At the r2SCAN+rVV10 with HSE06 band edges level, W-site Nb (Nb_W) in W₂MoSe₆ in #187 (at the defect's most favorable μ limit) shows an energy of formation for net charge 0 with the electron chemical potential at the VBM of 0.47 eV and an energy of formation for net charge -1 with the electron chemical potential at the VBM of 0.59 eV.
According to r2SCAN+rVV10, Ba₃Bi₄ in #43 has an electron band mass of 0.27 mₑ.
According to r2SCAN+rVV10, CrSiSe₃ in #148 (300 K) has a frequency at which the normalised accumulated lattice thermal conductivity for 100 nm crystallites reaches 50% of 66 cm-1 and a frequency at which the normalised accumulated lattice thermal conductivity for 100 nm crystallites reaches 90% of 118 cm-1.
At the r²SCAN level, Pb₄Hg₂Se₄TeS in #8 shows a calculated E_g (direct) of 0.644 eV.